Crystal  Space group  Theory  Result
AlGa3O6  R-3  r²SCAN  high-frequency relative permittivity 3.75; ionic contribution to the dielectric constant 9.31; optical refractive index 1.94; refractive index anisotropy (Δn) 0.025; sub-bandgap reflectance 0.102; electronic polarisability 10.7 Å³ per formula unit
W3Sc2Ba6O18  R-3m  r²SCAN  high-frequency relative permittivity 4.53; ionic contribution to the dielectric constant 28.1; optical refractive index 2.13; refractive index anisotropy (Δn) 0.064; sub-bandgap reflectance 0.130; electronic polarisability 52.6 Å³ per formula unit
Au2Se4O11  C2/c  HSE06  high-frequency relative permittivity 3.92; optical refractive index 1.98; refractive index anisotropy (Δn) 0.307; sub-bandgap reflectance 0.108; electronic polarisability 30.7 Å³ per formula unit
AuLaO2  P6_3/mmc  HSE06  high-frequency relative permittivity 4.38; lowest zone-centre optical mode frequency 25 cm^-1; maximum phonon frequency ω_max at Γ (with NAC) 660 cm^-1
AlV3O9  C2/c  HSE06  high-frequency relative permittivity 3.49; optical refractive index 1.87; refractive index anisotropy (Δn) 0.038; sub-bandgap reflectance 0.092; electronic polarisability 20.5 Å³ per formula unit
Suzuki phase CdNa6Cl8  -  r²SCAN  high-frequency relative permittivity 2.50; ionic contribution to the dielectric constant 2.90; optical refractive index 1.58; refractive index anisotropy (Δn) 0.000; sub-bandgap reflectance 0.051; electronic polarisability 28.1 Å³ per formula unit
LaKTe2  R-3m  HSE06  high-frequency relative permittivity 5.49; optical refractive index 2.34; refractive index anisotropy (Δn) 0.320; sub-bandgap reflectance 0.161; electronic polarisability 22.0 Å³ per formula unit
C4H6NiO6  P2_1/c  HSE06  high-frequency relative permittivity 2.61; optical refractive index 1.61; refractive index anisotropy (Δn) 0.078; sub-bandgap reflectance 0.055; electronic polarisability 12.1 Å³ per formula unit
alpha-bismuth octaborate  -  r²SCAN  high-frequency relative permittivity 2.92; ionic contribution to the dielectric constant 4.17; optical refractive index 1.71; refractive index anisotropy (Δn) 0.140; sub-bandgap reflectance 0.069; electronic polarisability 28.1 Å³ per formula unit
NaGe2N3  Cmc2_1  r²SCAN  high-frequency relative permittivity 4.67; ionic contribution to the dielectric constant 4.41; optical refractive index 2.16; refractive index anisotropy (Δn) 0.088; sub-bandgap reflectance 0.135; electronic polarisability 9.60 Å³ per formula unit
Hg2As3Br  C2/c  HSE06  high-frequency relative permittivity 10.8; optical refractive index 3.29; refractive index anisotropy (Δn) 0.316; sub-bandgap reflectance 0.285; electronic polarisability 27.9 Å³ per formula unit
AgZn3GaS5  P1  r²SCAN  high-frequency relative permittivity 5.70; ionic contribution to the dielectric constant 2.96; optical refractive index 2.39; refractive index anisotropy (Δn) 0.028; sub-bandgap reflectance 0.168; electronic polarisability 29.7 Å³ per formula unit